[PBEsol, quasi-harmonic to first order, at constant pressure, with the electrons' part, if any] monoclinic MoP2 [#12]: isobaric heat capacity Cp at 300 K (PBEsol) = 64.5 J/(mol K)
[PBEsol, harmonic] Ba2LuSbS2 [I4/mmm]: ω_upper/ω_lower for the first phonon band gap (PBEsol, 1 if none) = 1, E_ZPE from PBEsol phonons = 22.4 meV per atom, phonon entropy at 298 K calculated with the PBEsol functional = 249.0 J/(mol K), constant-volume heat capacity at 298 K (PBEsol, harmonic approximation) = 144.6 J/(mol K)